Calculated properties

1. LiGe [I41/amd]: DFT (r2SCAN) cell volume (24 atoms) 376.6 Å³
2. Pd6GeSi2 [P-6]: PET-OMAD-S (machine-learned potential) cell volume 127.4 Å³, number of formula units Z 1, volume per atom 14.15 Å³
3. Nb [Pm-3n]: GFN1-xTB (tight binding) cell volume (8 atoms) 160.8 Å³
4. Ag4SiGeS6 [P1]: AM05 cell volume (12 atoms) 255.8 Å³
5. K3BBi2 [C2/c]: PET-MAD-S 1.6 (machine-learned potential) cell volume 932.4 Å³, number of atoms in the cell 24
6. Mg3Zn5S5Te3 [P3m1]: DFT (PBEsol) cell volume 379.7 Å³, number of formula units Z 1
7. MoCo3 [P4/mmm]: vdW-DF2 cell volume 102.5 Å³, number of atoms in the cell 8
8. BaTa2Se2S4 [Cm]: DFT (r2SCAN) cell volume (18 atoms) 504.8 Å³
9. CaCu2Zn9 [I4_1/amd]: HSEsol cell volume (48 atoms) 724.8 Å³
10. K2O3(ClO4) [Pmn21]: DFT (r2SCAN) cell volume (20 atoms) 322.4 Å³
11. ScZn2Ga [Pnma]: DFT (r2SCAN) cell volume (16 atoms) 261.3 Å³
12. Th3C2Te [P-3m1]: DFT (PBEsol) cell volume 133.6 Å³, number of atoms in the cell 6
13. Zr4TiZn [P4/mmm]: MACE-MPA-0 (machine-learned potential) (remark: doubtful: it relaxed to a cell whose proportions differ from the given one's by over 8%) cell volume 125.0 Å³, number of atoms in the cell 6
14. ScTaNi4Ga2 [Amm2]: DFT (PBEsol) cell volume (Z = 2) 217.4 Å³, volume per atom 13.59 Å³
15. BeMg6Te7 [R3]: DFT (PBEsol) cell volume (hexagonal axes) 1320 Å³, number of formula units Z 3
16. ReMoS3Te [P3m1]: optB88-vdW cell volume 119.9 Å³, number of formula units Z 1, volume per atom 19.99 Å³
17. ZrVC2 [R-3m]: PW91 cell volume (hexagonal axes) 131.2 Å³, number of formula units Z 3
18. AuInAg2 [P4mm]: r2SCAN+D3(BJ)-ATM cell volume 74.26 Å³, number of formula units Z 1, volume per atom 18.56 Å³
19. Al5AsSe4 [Immm]: DFT (LDA) cell volume (20 atoms) 377.9 Å³
20. W5Re3 [P-4m2]: DFT (r2SCAN) cell volume 124.8 Å³, number of formula units Z 1, volume per atom 15.60 Å³
21. Ga4Br7 [R-3m]: DFT (PBEsol) cell volume (hexagonal axes) 1987 Å³, number of formula units Z 6
22. Ca5Mg [C2/m]: hybrid DFT (HSE06) (remark: doubtful: it relaxed to a cell whose proportions differ from the given one's by over 8%) cell volume 482.3 Å³, number of formula units Z 2, volume per atom 40.19 Å³
23. PdAs2S4 [P-3m1]: r2SCAN+rVV10 cell volume (7 atoms) 131.1 Å³
24. SmBi3 [Pm-3m]: r2SCAN+rVV10 cell volume (4 atoms) 120.0 Å³
25. TmAgS2 [I41md]: DFT (r2SCAN) cell volume 340.0 Å³, number of formula units Z 4
26. Li2CoN [P6/mmm]: DFT (r2SCAN) cell volume 43.36 Å³, number of atoms in the cell 4
27. niobium triselenide [P2_1/m]: DFT (LDA) cell volume 490.6 Å³, number of formula units Z 6, volume per atom 20.44 Å³
28. Sn2PbSi [I-42d]: DFT (LDA) cell volume (16 atoms) 479.4 Å³
29. LaRh2GaGe [I4mm]: DFT (r2SCAN) cell volume (10 atoms) 187.8 Å³
30. Ni6B2Pb5 [P-62m]: DFT (PBE) cell volume 216.6 Å³, number of formula units Z 1
31. La2RhPt [Pm-3m]: DFT (r2SCAN) cell volume (Z = 4) 378.2 Å³
32. Au2Ga2Te3Se [C2]: DFT (r2SCAN) cell volume (16 atoms) 458.5 Å³